{"compound": "glassy 73.4HfO2–14.6La2O3–12Ta2O5 (mol%)", "method": "r2SCAN+rVV10", "remark": "a learned potential made the glass", "vibrational entropy at 300 K [k_B per atom]": 2.59, "E_ZPE [meV per atom]": 65.1}
{"compound": "AlAsO4", "space_group": "#109", "method": "r2SCAN, quasi-harmonic to first order, at constant pressure, with the electrons' part, if any", "Cp(300 K) from r2SCAN [J/(mol K)]": 97.8}